Calculated properties

1. CsAu3S2 (#164): r2SCAN with spin–orbit coupling undoped conductivity over relaxation time (900 K) 4.3e-05 ×10¹⁸ per Ω m s
2. SrZn2As2 (#164): HSE06 with spin–orbit coupling undoped conductivity over relaxation time (600 K) 0.00020 ×10¹⁸ per Ω m s, undoped conductivity over relaxation time (900 K) 0.012 ×10¹⁸ per Ω m s